DFT results

Ba2NF (space group R-3m) was studied in r²SCAN, where its unit cell volume (hexagonal axes, 12 atoms) equals 274.6 Å³.